According to HSE06 hybrid DFT, CaGa2As2 (space group P63/mmc) has a calculated minimum vertical gap between the valence and conduction bands of 0.67 eV and a calculated band gap including spin-orbit coupling of 0.46 eV.
At the HSE06 hybrid DFT level, KAcCuO₃ (space group No. 12) shows a calculated minimum vertical gap between the valence and conduction bands of 3.30 eV and a calculated band gap including spin-orbit coupling of 3.13 eV.
At the r²SCAN+rVV10 level, C₆H₁₀Cl₂N₂ (space group No. 15) shows a calculated minimum vertical gap between the valence and conduction bands of 4.52 eV.
At the r²SCAN+rVV10 level, C₁₀H₂₀O₂ (space group No. 4) shows a calculated minimum vertical gap between the valence and conduction bands of 6.05 eV.
At the HSE06 hybrid DFT level, In2Ti3S6 (space group P-1) shows a calculated minimum vertical gap between the valence and conduction bands of 0.61 eV.
At the r²SCAN+rVV10 level, Ba₃As₂S₇ (space group No. 15) shows a calculated minimum vertical gap between the valence and conduction bands of 2.32 eV.
According to r²SCAN+U+rVV10, Rb3Tl3MnCl8 (space group R-3m) has a calculated minimum vertical gap between the valence and conduction bands of 4.12 eV and a calculated band gap including spin-orbit coupling of 3.83 eV.
At the HSE06 hybrid DFT level, Sr₄NpN₄ (space group No. 12) shows a calculated minimum vertical gap between the valence and conduction bands of 0.67 eV.
At the DFT (PBE) level, Cs₂CdGe₃S₈ (space group No. 19) shows a calculated minimum vertical gap between the valence and conduction bands of 2.33 eV. As measured, it has a band gap of 3.38 eV (orthorhombic).
At the LC-ωPBE level, bytízite (Cu₃SbSe₃) (at the r2SCAN geometry) shows a calculated minimum vertical gap between the valence and conduction bands of 5.74 eV.
At the r2SCAN meta-GGA level, AgFeCr₄Se₈ (space group No. 216) shows a calculated minimum vertical gap between the valence and conduction bands of 0.70 eV.
According to HSE06 hybrid DFT, Cs2Sn2Se3 (space group P213) has a calculated minimum vertical gap between the valence and conduction bands of 2.30 eV and a calculated band gap including spin-orbit coupling of 2.13 eV.
At the HSE06 hybrid DFT level, K2LiInAs2 (space group Cmce) shows a calculated minimum vertical gap between the valence and conduction bands of 1.45 eV and a calculated band gap including spin-orbit coupling of 1.34 eV.
According to HSE06 hybrid DFT, ZnFeAs₂O₇ (space group No. 14) has a calculated minimum vertical gap between the valence and conduction bands of 2.13 eV.
According to HSE06 hybrid DFT, Pa₂VO₆ (space group No. 58) has a calculated minimum vertical gap between the valence and conduction bands of 1.93 eV and a calculated band gap including spin-orbit coupling of 1.68 eV.
According to HSE06 hybrid DFT, Cs₂TmLuO₄ (space group No. 164) (remark: 4f levels left out) has a calculated minimum vertical gap between the valence and conduction bands of 4.43 eV.